Computed values

compound  symmetry  system  method  calculated band gap at the surface [eV]
Y6IrI10  P-1  (001) surface, ending in I over I and I  r2SCAN+rVV10  0.20
As2SeS2  P21/c  (101) surface, top layer half a plane of As2S2, then AsSeS  r2SCAN+rVV10  1.23
danburite (CaSi2B2O8)  -  (101) surface, top layer 2 O, then Ca  DFT (r2SCAN)  5.10
titanium manganese iridium germanide (TiMnIrGe)  F-43m  (110) surface, top layer TiMnIrGe, then TiMnIrGe  DFT (r2SCAN)  0.00
gallium aluminum antimonide (GaAlSb2)  I-42d  (101) surface, top layer half a plane of Sb, then Ga, Sb and Al  r2SCAN+rVV10  0.62
RhBO3  R-3c  (10-14) surface, top layer O, then RhBO  DFT (r2SCAN)  0.90
lithium copper tungsten oxide (Li2CuW2O8)  P-1  (101) surface, top layer O, then Li  DFT (r2SCAN)  1.46
wurtzite MgSe  P63mc  (11-20) surface, ending in MgSe over MgSe  r2SCAN+rVV10  3.33
Cd(H2PO3)2·H2O  P-1  (20-1) surface, top layer O (out of HO), then H (out of HO) and CdH2PO3  r2SCAN+rVV10  4.81
CaCuP2O7  P21/c  (100) surface, ending in Ca over O  DFT (r2SCAN)  1.57
BaVO6As  P21/c  (010) surface, top layer O, then Ba  DFT (r2SCAN)  2.64
strontium bismuth selenide (Sr2Bi2Se5)  P-3m1  (0001) surface, top layer Se, then Bi  r2SCAN+rVV10  0.96
strontium cerium oxide (Sr2CeO4)  Pbam  (100) surface, top layer O, then O and Sr  DFT (r2SCAN)  2.31
zinc scandium sulfide (ZnSc2S4)  Fd-3m  (111) surface, top layer half a plane of Sc, then Zn  DFT (r2SCAN)  0.93
post-perovskite MgGeO3  Cmcm  (001) surface, top layer half a plane of MgO, then O  DFT (r2SCAN)  2.24
Sr5Sb3F  I4/mcm  (112) surface, top layer half a plane of Sr2F2, then Sr  r2SCAN+rVV10  0.68
Sr2Zn2Sb2O  P63/mmc  (11-20) surface, ending in Sr2Zn2Sb2O over Sr2Zn2Sb2O  DFT (r2SCAN)  0.92
Cr(SO4)F  C2/c  (10-1) surface, ending in O over CrSO2F  r2SCAN+U  2.24